DFT results

Task: estimate the r2SCAN result for dibarium trisilicate (Ba2Si3O8) (P21).
Answer: single-crystal elastic constant C44 36.6 GPa, single-crystal elastic constant C55 36.9 GPa, single-crystal elastic constant C66 37.2 GPa, single-crystal elastic constant C15 5.2 GPa, single-crystal elastic constant C25 3.3 GPa and single-crystal elastic constant C35 -5.6 GPa